Compound & Symmetry & System & Functional & Remark & Result \\
\hline
tetragonal CdSiAs$_2$ (110)/orthorhombic Cs$_2$P$_3$ (001) interface & - & - & r2SCAN+rVV10 with HSE06 band edges & - & valence-band edge of CdSiAs$_2$ above that of Cs$_2$P$_3$ -0.96 eV; conduction-band edge of CdSiAs$_2$ above that of Cs$_2$P$_3$ -0.90 eV \\
MgZn3S2Se2 & R3m & +0.5% uniaxial strain along [0001] & DFT (PBEsol) & - & lowest optical phonon frequency at Γ (imaginary shown as negative) 43.63 cm-1; orientationally averaged electronic relative permittivity ε$_r$,∞ 6.107; mean long-wavelength refractive index 2.471; birefringence n$_∥$ − n$_⊥$ relative to the optic axis -0.014 \\
ZrMn$_2$V & P4/mmm, #123 & - & DFT (PBEsol) & - & mean atomic volume 13 A^3/atom \\
alpha-CaAlF$_5$ & - & Al$_{\mathrm{Ca}}$ center, growth conditions most conducive to defect formation & r2SCAN with HSE06 band edges & further charges may be stable & E$_f$(q = +1, E$_F$ = E$_{VBM}$) -5.03 eV; E$_f$(q = 0, E$_F$ = E$_{VBM}$) 3.05 eV; E$_f$(q = -1, E$_F$ = E$_{VBM}$) 11.07 eV \\
Sr$_2$Ca$_3$Pt$_4$ & P2$_1$/c, #14 & - & r2SCAN meta-GGA & - & mean atomic volume 25 A^3/atom \\
CaCo2O4 & Pnma & Co vacancy, site 4c at 0.06 0.25 0.39, in the growth that favours it most & r2SCAN with HSE06 band edges & - & E$_f$(q = -3, E$_F$ = E$_{VBM}$) 9.60 eV \\
Y6InP2S3 & C2/m & - & r2SCAN meta-GGA & - & imaginary part of the interband dielectric function at 3 eV 6.8; imaginary part of the interband dielectric function at 5 eV 6.8 \\
Pd$_2$CuGa & I4/mmm, #139 & - & r2SCAN meta-GGA & - & optical reflectivity R at 450 nm 51 %; optical reflectivity R at 550 nm 56 %; optical reflectivity R at 633 nm 59 %; optical reflectivity R at 650 nm 60 % \\
ZrBr$_2$ & P-1, #2 & - & r2SCAN+rVV10 & - & second-order elastic constant C$_{24}$ -2.1 GPa; second-order elastic constant C$_{25}$ 0.1 GPa; second-order elastic constant C$_{26}$ -3.8 GPa; second-order elastic constant C$_{34}$ -5.7 GPa; second-order elastic constant C$_{35}$ -6.5 GPa; second-order elastic constant C$_{36}$ 1.9 GPa \\
amorphous Si-B (29 at.% B, balance Si, density 2.301 g/cm³) & - & - & r2SCAN+rVV10 & a learned potential made the glass & Young's modulus of elasticity 132 GPa; bond length (mean) 2.169 Å; E$_{form}$ 0.315 eV atom⁻¹; P -2.2 GPa \\
La$_4$FeGa$_3$O$_{12}$ & P-1, #2 & - & r2SCAN+U & - & Curie–Weiss θ -61 K \\
Ca$_3$Sb$_2$ & P-3m1, #164 & temp. 300 K & r2SCAN+rVV10 & - & 100 × F$_{cubic}$/F$_{harmonic}$ at classical thermal displacements 19; four-phonon scattering as a percentage of all scattering of heat-carrying phonons 10; wave-like tunneling share of κ$_L$ in percent 6 \\
Te$_2$Se & R3m, #160 & at 1.5 GPa & r2SCAN+D3(BJ) & - & lowest optical phonon frequency at Γ (imaginary shown as negative) 85.43 cm-1 \\
Bi2(CO3)3 & I213 & - & r2SCAN meta-GGA & - & pressure coefficient of the band gap dE_g/dP -24.0 meV/GPa; calculated band-gap deformation potential dE_g/d ln V 1.35 eV; calculated derivative of the smallest direct gap with respect to ln V 0.99 eV; bulk modulus B 56.4 GPa \\
HfZrO$_4$ & Pc, #7 & Al$_{\mathrm{Hf}}$-Al$_{\mathrm{Zr}}$, ordered alloy structure & r2SCAN meta-GGA & the host may rearrange around Al_Hf–Al_Zr(0) & transition level ε(0/2−) measured from the VBM 0.67 eV \\
orthorhombic LaAsTe (001)/monoclinic MgGeO$_3$ (110) interface & - & - & r2SCAN+rVV10 with HSE06 band edges & - & valence-band edge of LaAsTe above that of MgGeO$_3$ 4.19 eV; conduction-band edge of LaAsTe above that of MgGeO$_3$ 0.06 eV \\
Y$_3$AgGeS$_7$ & P6$_3$, #173 & temp. 300 K & r2SCAN meta-GGA & - & 100 × F$_{cubic}$/F$_{harmonic}$ at classical thermal displacements 17; four-phonon scattering as a percentage of all scattering of heat-carrying phonons 9; wave-like tunneling share of κ$_L$ in percent 18 \\
Cr$_5$Te$_2$Se$_6$ & C2/m, #12 & - & r2SCAN meta-GGA & - & electronic DOS at the Fermi energy 0.21 per eV per atom \\
Sc$_2$TiO$_5$ & Cmcm, #63 & - & r2SCAN meta-GGA & - & D$_{calc}$ 3.62 g cm⁻³; energy of cohesion 7.02 eV atom⁻¹ \\
Cu$_2$HgSiS$_4$ & I-42m, #121 & p-type transport & HSE06 + spin-orbit coupling & - & maximum PF/τ at room temperature 21 ×10¹⁰ W/(m K² s); maximum PF/τ at 600 K 63 ×10¹⁰ W/(m K² s); maximum PF/τ at 900 K 90 ×10¹⁰ W/(m K² s) \\
LaTh$_2$CuAs$_4$ & I-42d, #122 & - & r2SCAN meta-GGA & - & formation energy -1.4 eV atom⁻¹ \\
CaZnGaSi5As2 & P-3m1 & - & r2SCAN meta-GGA & - & D$_{calc}$ 3.69 g cm⁻³; energy above the convex hull of competing phases 24 meV per atom; energy of cohesion 3.92 eV atom⁻¹ \\
CsKCd2As2 & P4mm & - & r2SCAN+rVV10 & - & formation energy -0.5 eV atom⁻¹ \\
Nd$_2$CoGe$_2$ & C2/m, #12 & - & r2SCAN meta-GGA & - & electronic DOS at the Fermi energy 0.49 per eV per atom \\
Al$_4$GeS$_4$ & Pa-3, #205 & neutral V$_{\mathrm{S}}$ center, under sulfur-rich conditions, 24d position at fractional coordinates 0.09, 0.75, 0.16 & r2SCAN meta-GGA & - & unrelaxed formation energy E$_f$ 4.31 eV; variation of the total magnetic moment 0.0 Bohr magnetons \\
AuInGa$_2$ & P2$_1$/m, #11 & - & r2SCAN meta-GGA & - & NN Au–Ga separation 2.65 Å; NN Au–In separation 2.80 Å \\
Mg2ZnO3 & P42/mmc & - & DFT (PBEsol) & - & calculated largest energy gap near the Fermi level 2.054 eV; calculated occupied-unoccupied gap 2.054 eV \\
Ca4PtAu & P4/mmm & - & r2SCAN meta-GGA & - & calculated electronic band gap 0.0 eV \\
MoIn4 & Im-3m & - & r2SCAN meta-GGA & - & CIELAB lightness L* 76; CIE 1976 a* coordinate -2; b* (CIELAB color) 4; CIELAB chroma C* 4 \\
Ge2PrRu2 & I4/mmm, no. 139 & - & r2SCAN meta-GGA & - & EPC constant λ 0.27; share of the total EPC constant due to the three lowest-frequency phonon branches 33 %; superconducting critical temperature T$_c$ in the absence of 4f moments 0.00 K; T$_c$ (anisotropic gap, no 4f moments) 0.00 K; electronic specific heat coefficient γ including electron-phonon enhancement 6.0 mJ/(K² mol of formula units); total DOS at the Fermi level (both spins) 0.40 per eV per atom \\
Nb$_4$Ru$_7$Ge$_6$ & Im-3m, #229 & - & r2SCAN meta-GGA & - & 4d orbital population per Nb atom (occupied states) 4.1; E$_F$-referenced center of mass of the occupied Nb 4d partial DOS -3.00 eV; 4d orbital population per Ru atom (occupied states) 7.4; E$_F$-referenced center of mass of the occupied Ru 4d partial DOS -2.88 eV; 4s orbital population per Ge atom (occupied states) 1.3; E$_F$-referenced center of mass of the occupied Ge 4s partial DOS -9.76 eV \\
scheelite-type KRuO$_4$ & - & - & r2SCAN meta-GGA & - & main component V$_{zz}$ of the EFG tensor at K -0.182 ×10²¹ V/m²; η of the EFG at K 0.00; unsigned quadrupole coupling constant (QCC) of K 0.265 MHz; maximum potassium nuclear quadrupole resonance (NQR) frequency 0.132 MHz; main component V$_{zz}$ of the EFG tensor at Ru -12.8 ×10²¹ V/m²; η of the EFG at Ru 0.00 \\